DFT results

Q: What does HSE06+SOC give for electrons in Na2PdSe2 (Cmc21)?
A: The Seebeck coefficient (1e+18 cm⁻³ doping, 300 K) is -569 uV/K, the Seebeck coefficient (1e+19 cm⁻³ doping, 300 K) is -371 uV/K, the Seebeck coefficient (1e+20 cm⁻³ doping, 300 K) is -179 uV/K and the Seebeck coefficient (1e+21 cm⁻³ doping, 300 K) is -44 uV/K.

Task: estimate the HSE06+SOC result for electrons in 2H-PbI2 (P-3m1).
Answer: Seebeck coefficient (1e+18 cm⁻³ doping, 300 K) -400 uV/K, Seebeck coefficient (1e+19 cm⁻³ doping, 300 K) -212 uV/K, Seebeck coefficient (1e+20 cm⁻³ doping, 300 K) -80 uV/K and Seebeck coefficient (1e+21 cm⁻³ doping, 300 K) -19 uV/K

Q: What does HSE06+SOC give for holes in monoclinic KHC₃O₂ (P2₁/c) (remark: The holes are so heavy that they may hop rather than move in bands, which the calculation assumes)?
A: The Seebeck coefficient (1e+18 cm⁻³ doping, 300 K) is 813 uV/K, the Seebeck coefficient (1e+19 cm⁻³ doping, 300 K) is 614 uV/K, the Seebeck coefficient (1e+20 cm⁻³ doping, 300 K) is 416 uV/K and the Seebeck coefficient (1e+21 cm⁻³ doping, 300 K) is 215 uV/K.

Q: What does HSE06+SOC give for holes in monoclinic Ba₂CaGa₂As₄ (C2/m)?
A: The Seebeck coefficient (1e+18 cm⁻³ doping, 300 K) is 572 uV/K, the Seebeck coefficient (1e+19 cm⁻³ doping, 300 K) is 375 uV/K, the Seebeck coefficient (1e+20 cm⁻³ doping, 300 K) is 190 uV/K and the Seebeck coefficient (1e+21 cm⁻³ doping, 300 K) is 53 uV/K.

Task: estimate the r2SCAN+SOC result for electrons in LaTiO2N (I212121).
Answer: Seebeck coefficient (1e+18 cm⁻³ doping, 300 K) -587 uV/K, Seebeck coefficient (1e+19 cm⁻³ doping, 300 K) -391 uV/K, Seebeck coefficient (1e+20 cm⁻³ doping, 300 K) -216 uV/K and Seebeck coefficient (1e+21 cm⁻³ doping, 300 K) -93 uV/K

Task: estimate the r2SCAN+SOC result for electrons in InAsS4 (I-4).
Answer: Seebeck coefficient (1e+18 cm⁻³ doping, 300 K) -474 uV/K, Seebeck coefficient (1e+19 cm⁻³ doping, 300 K) -279 uV/K, Seebeck coefficient (1e+20 cm⁻³ doping, 300 K) -110 uV/K and Seebeck coefficient (1e+21 cm⁻³ doping, 300 K) -29 uV/K

Q: What does HSE06+SOC give for holes in monoclinic Ba₂GeSe₄ (P2₁/m)?
A: The Seebeck coefficient (1e+18 cm⁻³ doping, 300 K) is 493 uV/K, the Seebeck coefficient (1e+19 cm⁻³ doping, 300 K) is 298 uV/K, the Seebeck coefficient (1e+20 cm⁻³ doping, 300 K) is 131 uV/K and the Seebeck coefficient (1e+21 cm⁻³ doping, 300 K) is 28 uV/K.

Q: What does HSE06+SOC give for holes in tetragonal Pt₃Ge (I4/mcm)?
A: The Seebeck coefficient (1e+18 cm⁻³ doping, 300 K) is 50 uV/K, the Seebeck coefficient (1e+19 cm⁻³ doping, 300 K) is 52 uV/K, the Seebeck coefficient (1e+20 cm⁻³ doping, 300 K) is 63 uV/K and the Seebeck coefficient (1e+21 cm⁻³ doping, 300 K) is 62 uV/K.

Q: What does HSE06+SOC give for holes in monoclinic Sr₅Si₂N₆ (C2/c)?
A: The Seebeck coefficient (1e+18 cm⁻³ doping, 300 K) is 561 uV/K, the Seebeck coefficient (1e+19 cm⁻³ doping, 300 K) is 364 uV/K and the Seebeck coefficient (1e+20 cm⁻³ doping, 300 K) is 173 uV/K.

Task: estimate the HSE06+SOC result for holes in tetragonal Ca₃MgSe₄ (P4/mmm).
Answer: Seebeck coefficient (1e+18 cm⁻³ doping, 300 K) 474 uV/K, Seebeck coefficient (1e+19 cm⁻³ doping, 300 K) 284 uV/K, Seebeck coefficient (1e+20 cm⁻³ doping, 300 K) 121 uV/K and Seebeck coefficient (1e+21 cm⁻³ doping, 300 K) 24 uV/K

Q: What does HSE06+SOC give for electrons in hexagonal CaCuAs (P6₃/mmc)?
A: The Seebeck coefficient (1e+18 cm⁻³ doping, 300 K) is -616 uV/K, the Seebeck coefficient (1e+19 cm⁻³ doping, 300 K) is -418 uV/K, the Seebeck coefficient (1e+20 cm⁻³ doping, 300 K) is -226 uV/K and the Seebeck coefficient (1e+21 cm⁻³ doping, 300 K) is -81 uV/K.

Q: What does r2SCAN+SOC give for electrons in KH4F5 (I41/a)?
A: The Seebeck coefficient (1e+18 cm⁻³ doping, 300 K) is -436 uV/K, the Seebeck coefficient (1e+19 cm⁻³ doping, 300 K) is -242 uV/K and the Seebeck coefficient (1e+20 cm⁻³ doping, 300 K) is -85 uV/K.

Task: estimate the HSE06+SOC result for electrons in cubic Tl₃ScF₆ (Fm3̄m).
Answer: Seebeck coefficient (1e+18 cm⁻³ doping, 300 K) -600 uV/K, Seebeck coefficient (1e+19 cm⁻³ doping, 300 K) -402 uV/K, Seebeck coefficient (1e+20 cm⁻³ doping, 300 K) -212 uV/K and Seebeck coefficient (1e+21 cm⁻³ doping, 300 K) -63 uV/K

Q: What does HSE06+SOC give for electrons in tetragonal SrCa₂SbN (P4/mmm)?
A: The Seebeck coefficient (1e+18 cm⁻³ doping, 300 K) is -395 uV/K, the Seebeck coefficient (1e+19 cm⁻³ doping, 300 K) is -207 uV/K and the Seebeck coefficient (1e+20 cm⁻³ doping, 300 K) is -69 uV/K.

Q: What does HSE06+SOC give for electrons in cubic ordered In₀.₁₂₅Ga₀.₈₇₅As (F4̄3m)?
A: The Seebeck coefficient (1e+18 cm⁻³ doping, 300 K) is -152 uV/K and the Seebeck coefficient (1e+19 cm⁻³ doping, 300 K) is -46 uV/K.

Q: What does HSE06+SOC give for electrons in orthorhombic BaYAgSe₂S (Cmcm)?
A: The Seebeck coefficient (1e+18 cm⁻³ doping, 300 K) is -430 uV/K, the Seebeck coefficient (1e+19 cm⁻³ doping, 300 K) is -238 uV/K, the Seebeck coefficient (1e+20 cm⁻³ doping, 300 K) is -84 uV/K and the Seebeck coefficient (1e+21 cm⁻³ doping, 300 K) is -23 uV/K.

Task: estimate the HSE06+SOC result for electrons in ferroelectric CsH₂AsO₄.
Answer: Seebeck coefficient (1e+18 cm⁻³ doping, 300 K) -401 uV/K, Seebeck coefficient (1e+19 cm⁻³ doping, 300 K) -211 uV/K and Seebeck coefficient (1e+20 cm⁻³ doping, 300 K) -67 uV/K

Q: What does r2SCAN+SOC give for electrons in trigonal SrGe₄O₉ (P321)?
A: The Seebeck coefficient (1e+18 cm⁻³ doping, 300 K) is -370 uV/K, the Seebeck coefficient (1e+19 cm⁻³ doping, 300 K) is -183 uV/K and the Seebeck coefficient (1e+20 cm⁻³ doping, 300 K) is -53 uV/K.

Task: estimate the r2SCAN+SOC result for holes in Na8SnSi6O18 (R-3m) (remark: The holes are so heavy that they may hop rather than move in bands, which the calculation assumes).
Answer: Seebeck coefficient (1e+18 cm⁻³ doping, 300 K) 806 uV/K, Seebeck coefficient (1e+19 cm⁻³ doping, 300 K) 607 uV/K, Seebeck coefficient (1e+20 cm⁻³ doping, 300 K) 409 uV/K and Seebeck coefficient (1e+21 cm⁻³ doping, 300 K) 211 uV/K

Task: estimate the r2SCAN+SOC result for holes in monoclinic ordered Bi₂Te₂.₅Se₀.₅ (C2/m) (remark: The undoped crystal's own electrons and holes change the coefficient by 10 μV/K or more up to 10²¹ per cm³ at 300 K, up to 10²¹ at 600 K and up to 10²¹ at 900 K, and the second set's often at heavier doping and lower temperature too. Those values, of which some even have their sign reversed, hang on the overlap, and on giving electrons and holes the same relaxation time. r2SCAN can close a real gap. HSE06 gives these bands no gap).
Answer: Seebeck coefficient (1e+18 cm⁻³ doping, 300 K) -15 uV/K, Seebeck coefficient (1e+19 cm⁻³ doping, 300 K) -15 uV/K, Seebeck coefficient (1e+20 cm⁻³ doping, 300 K) -10 uV/K and Seebeck coefficient (1e+21 cm⁻³ doping, 300 K) 26 uV/K

Task: estimate the HSE06+SOC result for holes in monoclinic Ba₂BiSbO₆.
Answer: Seebeck coefficient (1e+18 cm⁻³ doping, 300 K) 578 uV/K, Seebeck coefficient (1e+19 cm⁻³ doping, 300 K) 382 uV/K, Seebeck coefficient (1e+20 cm⁻³ doping, 300 K) 199 uV/K and Seebeck coefficient (1e+21 cm⁻³ doping, 300 K) 65 uV/K

Task: estimate the HSE06+SOC result for holes in tetragonal AgCu₂PSe₄ (I4̄2m).
Answer: Seebeck coefficient (1e+18 cm⁻³ doping, 300 K) 411 uV/K, Seebeck coefficient (1e+19 cm⁻³ doping, 300 K) 233 uV/K, Seebeck coefficient (1e+20 cm⁻³ doping, 300 K) 142 uV/K and Seebeck coefficient (1e+21 cm⁻³ doping, 300 K) 75 uV/K

Task: estimate the r2SCAN+SOC result for electrons in triclinic Ba₃Te₄O₁₁ (P1̄).
Answer: Seebeck coefficient (1e+18 cm⁻³ doping, 300 K) -626 uV/K, Seebeck coefficient (1e+19 cm⁻³ doping, 300 K) -428 uV/K, Seebeck coefficient (1e+20 cm⁻³ doping, 300 K) -232 uV/K and Seebeck coefficient (1e+21 cm⁻³ doping, 300 K) -46 uV/K

Q: What does r2SCAN+SOC give for holes in monoclinic SrNb₂O₆ (remark: The holes are so heavy that they may hop rather than move in bands, which the calculation assumes)?
A: The Seebeck coefficient (1e+18 cm⁻³ doping, 300 K) is 775 uV/K, the Seebeck coefficient (1e+19 cm⁻³ doping, 300 K) is 577 uV/K, the Seebeck coefficient (1e+20 cm⁻³ doping, 300 K) is 380 uV/K and the Seebeck coefficient (1e+21 cm⁻³ doping, 300 K) is 188 uV/K.